Computed values

At the AM05 level, a (1 1 0) slab of ScAgCuIn (F-43m) (6.9 Å thick) shows an electron work function of 3.85 eV.
According to r²SCAN, the (110) surface of CuPdRhS4 (Imma) (ending in half a plane of Cu over PdRhS4) has an electron work function of 5.35 eV.
According to r²SCAN, a (11-20) slab of hexagonal BaVS3 (P63/mmc) (outermost layer S, subsurface BaVS) has an electron work function of 4.86 eV.
At the r²SCAN level, a (1 1 2) slab of La2Ni4CuSb3 (P-4m2) (NSP calculation) shows an electron work function of 3.89 eV.
According to v2-sregTM, a (1 0 0) slab of Ti2In5 (P4/mbm) (9.9 Å thick) has an electron work function of 3.90 eV.
At the r²SCAN+rVV10 level, a (1 1 0) slab of MgRuSn4 (I4/mcm) shows an electron work function of 4.40 eV.
At the r²SCAN level, a (0 1 1) slab of Ru6ZnSi5 (Immm) (outermost layer half a plane of Zn, subsurface Ru) shows an electron work function of 4.29 eV.
According to r²SCAN, the (100) surface of ScPtPdZn (I-4m2) (6.1 Å film) has an electron work function of 4.00 eV.
At the MS0 level, a (100) film of LaAgAsF (about 8 Å thick (on the ordered crystal's own axes), with Br for the outermost F) shows an electron work function of 4.20 eV.
According to PBEsol, a (1 1 1) slab of YInSn2 (P4/mmm) has an electron work function of 3.93 eV.
According to r²SCAN, a slab cut parallel to the (001) plane of ZrWSi (film thickness ~8 Å, plane indexed on the ordered lattice, Ta replacing the outermost Zr atoms) has an electron work function of 4.75 eV.
At the r²SCAN level, a (0 1 0) slab of Ba5Ti4MoO15 (Cmmm) (outermost layer half a plane of O, subsurface BaTiO, 2 O, BaTiO, 2 O and BaMoO) shows an electron work function of 4.14 eV.
At the r²SCAN level, a (3 1 1) slab of CoAl2 (Fm-3m) (NSP calculation) shows an electron work function of 4.30 eV.
At the HSEsol level, a (1 0 1) slab of Ti4Nb3 (I4/mmm) (9.7 Å thick) shows an electron work function of 3.58 eV.
At the r²SCAN level, a (10-10) slab of Fe7Co2 (P-3m1) (13.7 Å thick) shows an electron work function of 4.20 eV.
According to r²SCAN+rVV10, a (11-23) slab of In3TeSe3 (R-3) (outermost layer 2 Se, subsurface Se) has an electron work function of 5.18 eV.
According to r²SCAN+rVV10, a (01-12) slab of CsIn2SbAs (R-3m) has an electron work function of 3.47 eV.
According to r²SCAN, the (32-2) surface of Ti4V3 (P21/m) has an electron work function of 3.47 eV.
At the PBEsol level, a (10-10) slab of La6In2Al (P-62m) (21.9 Å thick) shows an electron work function of 2.91 eV.
At the LDA level, a (0 0 1) slab of Hf4TaN4 (I4/m) shows an electron work function of 3.20 eV.
According to r²SCAN, a (0 0 1) slab of IrS2 (P-1) has an electron work function of 5.72 eV.
According to r²SCAN, a (0 0 1) slab of TbOs2P (P21/c) has an electron work function of 2.38 eV.
According to PBEsol, a slab cut parallel to the (101) plane of Mg3Zr4 (~9 Å slab cut parallel to {771} of the cubic parent structure, with Cd occupying the outermost Mg sites) has an electron work function of 3.60 eV.
According to r²SCAN, a (1 0 1) slab of SrAu3Al2 (Pnma) (outermost layer Sr, subsurface 2 Au) has an electron work function of 3.32 eV.